DFT (r2SCAN) run on Ta2Cr3Mn (space group R-3m) finished: volume dependence of the magnetic moment, ∂ln m/∂ln V = 3.16, bulk modulus B = 224 GPa